Simulation summary

Within HSE06, P on O's site in amorphous GeO2 (remark: this method failed its lab check; a learned potential made the glass) is found to have a standard deviation over sites of the transition level above valence band (+1/0) of 0.43 eV, a standard deviation over sites of the transition level above valence band (0/-1) of 0.50 eV and a standard deviation over sites of the transition level above valence band (+1/-1) of 0.31 eV.
A Bi dopant on a Hf site (Bi_Hf) in melt-quenched amorphous HfSiO₄ was studied in HSE06 (remark: this method failed its lab check; a learned potential made the glass), where its standard deviation over sites of the transition level above valence band (+1/0) equals 0.41 eV, its standard deviation over sites of the transition level above valence band (0/-1) equals 0.06 eV, its standard deviation over sites of the transition level above valence band (-1/-2) equals 0.43 eV and its standard deviation over sites of the transition level above valence band (+1/-1) equals 0.20 eV.
A N dopant on an O site (N_O) in melt-quenched amorphous Sc₂O₃ was studied in HSE06 (remark: this method failed its lab check; a learned potential made the glass), where its standard deviation over sites of the transition level above valence band (+1/0) equals 0.29 eV, its standard deviation over sites of the transition level above valence band (0/-1) equals 0.15 eV and its standard deviation over sites of the transition level above valence band (+1/-1) equals 0.18 eV.
Within HSE06, interstitial F in amorphous La2Hf2O7 (remark: this method failed its lab check; a learned potential made the glass) is found to have a standard deviation over sites of the transition level above valence band (0/-1) of 0.10 eV.
Within HSE06, a F dopant on an O site (F_O) in melt-quenched amorphous Zr₂Al₂O₇ (remark: this method failed its lab check; a learned potential made the glass; the carrier often lies away from the defect) is found to have a standard deviation over sites of the transition level above valence band (+1/0) of 0.27 eV, a standard deviation over sites of the transition level above valence band (0/-1) of 0.45 eV and a standard deviation over sites of the transition level above valence band (+1/-1) of 0.32 eV.
A Ce dopant on an Al site (Ce_Al) in melt-quenched amorphous Al₂O₃ was studied in HSE06 (remark: this method failed its lab check; a learned potential made the glass), where its standard deviation over sites of the transition level above valence band (+1/0) equals 0.50 eV.
Within HSE06, Zr on Nb's site in amorphous Nb2O5 (remark: this method failed its lab check; a learned potential made the glass; the carrier often lies away from the defect) is found to have a standard deviation over sites of the transition level above valence band (-1/-2) of 0.17 eV.
A Cd dopant on a Si site (Cd_Si) in melt-quenched amorphous SiO₂ was studied in HSE06 (remark: this method failed its lab check; a learned potential made the glass; HSE06 spreads holes too much in silica), where its standard deviation over sites of the transition level above valence band (0/-1) equals 0.31 eV and its standard deviation over sites of the transition level above valence band (-1/-2) equals 0.33 eV.
Within HSE06, an Ir dopant on a Ga site (Ir_Ga) in melt-quenched amorphous InGaZnO₄ (remark: this method failed its lab check; a learned potential made the glass) is found to have a standard deviation over sites of the transition level above valence band (+2/+1) of 0.23 eV and a standard deviation over sites of the transition level above valence band (+1/0) of 0.05 eV.